Calculated properties

Compound & Symmetry & Functional & Remark & Result \\
\hline
Ga12Mn & Im-3 & SevenNet-l3i5 (machine-learned potential) & - & conventional cell volume 460.0 Å³; number of atoms in the cell 26 \\
Fe5C2 & C2/c & DFT-r2SCAN & doubtful & unit cell volume (Z = 4) 262.6 Å³ \\
yttrium oxytungstate (Y2WO6) & P212121 & DFT-r2SCAN & - & volume of the unit cell (Z = 8) 933.8 Å³; volume per atom 12.97 Å³ \\
CPb2O6 & C2 & MACE-MPA-0+D3(BJ) (machine-learned potential) & - & unit cell volume (Z = 2) 219.3 Å³; volume per atom 12.18 Å³ \\
Hg5S2Se2Te & R3m & DFT-PBE & - & unit cell volume (hexagonal axes) 912.7 Å³; number of formula units Z 3; volume per atom 30.42 Å³ \\
Ba2CrNiO6 & P4/mmm & CHGNet 0.3.0 (machine-learned potential) & doubtful: it relaxed to a cell whose proportions differ from the given one's by over 8% & cell volume V (10 atoms) 131.2 Å³ \\
ordered PbZr0.5Hf0.5O3 & Pmm2 & DFT-PBEsol & - & cell volume V 142.6 Å³; number of atoms in the cell 10 \\
AuI2In & C2/m & DFT-HSE06 & - & unit cell volume (8 atoms) 338.8 Å³; volume per atom 42.34 Å³ \\
Cs3HTe & Pm-3m & r²SCAN+rVV10 & - & cell volume (5 atoms) 196.6 Å³ \\
MnNi4 & Immm & DFT-PBEsol & - & unit cell volume (10 atoms) 106.3 Å³ \\
NaZnAs & P4/nmm & PET-OMAD-S+D3(BJ) (machine-learned potential) & - & cell volume V (6 atoms) 112.6 Å³; volume per atom 18.77 Å³ \\
AlGa2Mo & I4/mmm & DFT-PBEsol & - & unit cell volume 117.3 Å³; number of atoms in the cell 8 \\
Nb2NiO8Zr & P2 & PBE+U & - & volume of the unit cell 143.8 Å³; number of formula units Z 1 \\
ordered Mg0.875Cd0.125CuP & Pm & DFT-r2SCAN & - & conventional cell volume 356.9 Å³; number of atoms in the cell 24 \\
YLuO3 & P3m1 & DFT-PBEsol & - & conventional cell volume (5 atoms) 63.56 Å³ \\
Sc2CdIn & Fm-3m & HISS & - & volume of the unit cell (16 atoms) 352.9 Å³ \\